orthorhombic TlTaS3 (Pnma, no. 62) by r²SCAN+rVV10 -> magnetic moment 0.00 μB per formula unit
Pt2GaB2 (Pmmn) by r2SCAN -> total magnetic moment per formula unit 0.00 μB